HfV2SnS8 [P2/m, no. 10], magnetic moments reversed on every other (001) plane by SCAN+rVV10 (remark: doubtful: it includes the strain energy of another functional's geometry) → energy relative to the ferromagnetic start 5.34 meV per V atom
Zr2VAl3 [R-3m], no spin by WC (remark: doubtful: it includes the strain energy of another functional's geometry) → energy relative to the ferromagnetic start 0.31 meV per V atom